## Ti2La3O4N3 (I-4m2, No. 119)
r2SCAN meta-GGA results
unit cell volume (24 atoms): 319.7 Å³

## K2MnS2 (Ibam)
GGA-PBE results
unit cell volume: 536.0 Å³
number of formula units Z: 4
volume per atom: 26.80 Å³

## BeZnS2 (P-4m2, No. 115)
HSE06 hybrid DFT results
unit cell volume (Z = 2): 136.0 Å³
volume per atom: 17.00 Å³

## Ti2CN (Cmmm, No. 65)
MACE-MPA-0 (machine-learned potential) results
unit cell volume: 236.1 Å³
number of atoms in the cell: 24
volume per atom: 9.836 Å³

## NbAlPb2O6 (P4/mmm, No. 123)
SevenNet-l3i5 (machine-learned potential) results
unit cell volume (10 atoms): 126.9 Å³

## V4Mn3Cs3O16 (P-1, No. 2)
r2SCAN+U results
unit cell volume (26 atoms): 436.5 Å³

## NaCl-type cadmium(II) sulfide
GGA-PBEsol results
unit cell volume: 157.9 Å³
number of atoms in the cell: 8
volume per atom: 19.74 Å³

## Sc32CrSb31 (Im-3m)
r2SCAN meta-GGA results
unit cell volume (128 atoms): 3022 Å³

## Sm2SiAt2 (R-3m)
r2SCAN+rVV10 results
unit cell volume (hexagonal axes, Z = 3): 526.8 Å³

## Al2GaP2N (Imm2, No. 44)
GGA-PBEsol results
unit cell volume (Z = 2): 200.5 Å³

## Cr2CN (P4/mmm, No. 123)
SevenNet-l3i5 (machine-learned potential) results
remark: not the ground state
unit cell volume (Z = 1): 35.01 Å³

## W2SrBa2O9 (R-3m, No. 166)
GGA-PBEsol results
unit cell volume (hexagonal axes, 42 atoms): 568.8 Å³

## AlAgMg4 (I422, No. 97)
PET-OMAD-S (machine-learned potential) results
unit cell volume (12 atoms): 245.4 Å³

## Sc2SrSe4 (Pnma, No. 62)
r2SCAN+rVV10 results
unit cell volume (28 atoms): 685.2 Å³

## L12 PbPd3
GGA-PBEsol results
unit cell volume: 65.80 Å³
number of atoms in the cell: 4

## BiSc4Se3 (I4/mmm, No. 139)
PET-OMat-S (machine-learned potential) results
unit cell volume (Z = 2): 358.6 Å³
volume per atom: 22.42 Å³

## AlCd2Pt5Si7 (R3m, No. 160)
r2SCAN meta-GGA results
unit cell volume (hexagonal axes): 763.6 Å³
number of atoms in the cell: 45
volume per atom: 16.97 Å³

## Li2CrO4 (Cmcm)
PET-OMAD-S (machine-learned potential) results
unit cell volume: 297.7 Å³
number of atoms in the cell: 28

## WP2 (Cmc21)
PET-OMAD-S (machine-learned potential) results
unit cell volume (12 atoms): 174.2 Å³

## InCuGeSe4 (I-4, No. 82)
r2SCAN meta-GGA results
unit cell volume (Z = 2): 349.3 Å³

## bismuth orthovanadate (P-4, No. 81)
r2SCAN meta-GGA results
unit cell volume: 234.4 Å³
number of formula units Z: 3

## HfLaNO2 (I212121, No. 24)
r2SCAN+D3(BJ) results
unit cell volume (20 atoms): 275.9 Å³

## BaGeOS2 (Ama2, No. 40)
r2SCAN+rVV10 results
unit cell volume: 491.8 Å³
number of atoms in the cell: 20
volume per atom: 24.59 Å³

## Nd3CaTe4 (R-3m, No. 166)
r2SCAN meta-GGA results
unit cell volume (hexagonal axes): 779.0 Å³
number of formula units Z: 3

## I-copper tungsten sulfide (I-42m, No. 121)
r2SCAN+D4 results
unit cell volume: 297.1 Å³
number of formula units Z: 2

## Cd2HgSSe2 (P3m1, No. 156)
r2SCAN meta-GGA results
unit cell volume: 167.3 Å³
number of atoms in the cell: 6
volume per atom: 27.88 Å³

## TaBO4 (I41/a)
PBE0 results
unit cell volume (24 atoms): 193.4 Å³
volume per atom: 8.060 Å³

## CaP4 (P21/c, No. 14)
vdW-DF3-opt1 results
unit cell volume (10 atoms): 226.7 Å³
volume per atom: 22.67 Å³

## TcAcO4F2 (P1, No. 1)
r2SCAN meta-GGA results
unit cell volume: 138.8 Å³
number of formula units Z: 1

## Ta4Se3S5 (R3m)
r2SCAN+D3(BJ) results
unit cell volume (hexagonal axes): 748.5 Å³
number of atoms in the cell: 36

## niobium metal (Fddd, No. 70)
GFN1-xTB (tight binding) results
remark: doubtful: it relaxed to a cell whose proportions differ from the given one's by over 8%
unit cell volume: 157.6 Å³
number of atoms in the cell: 8

## B2NP (P3m1, No. 156)
PET-OMat-S (machine-learned potential) results
unit cell volume (Z = 1): 35.21 Å³